Zr6MnAl2 (space group P-62m) | DFT (r2SCAN) (remark: With all its spins parallel, the crystal lies 25 meV per spin above this order in r2SCAN, which is far more than in the model. So its spins don't follow the model, and none of these values can be relied on) | mean sphere-integrated spin moment per Mn atom 2.83 μ_B